Formula & Symmetry & System & Method & Scalar surface stress ½ Tr f (positive if tensile) [N/m] \\
\hline
(100)-oriented CaNb2O11P2 surface & C2/c, monoclinic & terminated by a half-occupied layer of CaO, with O beneath & DFT-r2SCAN & -0.1 \\
(010)-oriented RhBi2CaO6 surface & P21/c, monoclinic & terminated by a half-occupied layer of O, with O, BiO, CaRh, BiO, O and 2 O beneath & DFT-r2SCAN & 0.6 \\
Zn2AlO2N & Cmc21 & (310) surface, ending in ZnO over ZnAlON & DFT-r2SCAN & -0.9 \\
(11-20)-oriented HgMgTe2 surface & R3m, rhombohedral & HgMgTe2-terminated, with HgMgTe2 beneath & r2SCAN+rVV10 & 0.3 \\
(10-10)-oriented SnAuY surface & P63mc, hexagonal & terminated by a half-occupied layer of Y, with AuSn beneath & DFT-r2SCAN & 0.0 \\
CrP & Pnma & (100) surface, ending in P over Cr & DFT-r2SCAN & 0.5 \\
C36H34N2NiO6 & P-1 & (01-1) surface, ending in H over H (out of C2OH), H, CH, H, H (out of CH2), C2H (out of C3H2), C (out of CN), N (out of CN), CH (out of C3H2), CH (out of CH2), H, C, C2O (out of C2OH) and 3 H & r2SCAN+rVV10 & 0.0 \\
(110)-oriented V2Nb4Si5 surface & Ibam, orthorhombic & Si-terminated, with Si and Si beneath & DFT-r2SCAN & 2.8 \\
(10-1)-oriented NbTi2C2 surface & C2/c, monoclinic & NbTi2C2-terminated, with NbTi2C2 beneath & DFT-r2SCAN & 2.8 \\
(10-10)-oriented Fe5Ge surface & P-3m1, trigonal & terminated by 2 Fe, with FeGe beneath & DFT-r2SCAN & 1.0 \\
(001)-oriented PtBaAs2 surface & Cmcm, orthorhombic & PtBaAs2-terminated, with PtBaAs2 beneath & DFT-r2SCAN & 0.9 \\
CrPS4 & C2/m & (111) surface, ending in S over S and Cr & r2SCAN+rVV10 & 0.2 \\
Ca4Pd4Si3 & C2/c & (001) surface, ending in half a plane of Si over CaPd & DFT-r2SCAN & 1.0 \\
(100)-oriented Ga2Pd2La surface & P4/nmm, tetragonal & Ga2Pd2La-terminated, with Ga2Pd2La beneath & DFT-r2SCAN & 0.7 \\
Sc6Ni5 & Immm & (100) surface, ending in Sc6Ni5 over Sc6Ni5 & DFT-r2SCAN & 1.6 \\
(131)-oriented Ag2ZrSe2O6F2 surface & Cmce, orthorhombic & F-terminated, with SeO2 beneath & DFT-r2SCAN & 0.1 \\
Sc2Mn3Ru & C2/m & (20-1) surface, ending in half a plane of Mn over Sc & DFT-r2SCAN & 1.4 \\
(010)-oriented Ga2InAs3 surface & Cc, monoclinic & InGaAs-terminated, with As beneath & r2SCAN+rVV10 & 0.5 \\
(100)-oriented Al2Co3Si surface & P4/mmm, tetragonal & terminated by a half-occupied layer of Al2Si, with 3 Co beneath & DFT-r2SCAN & 2.8 \\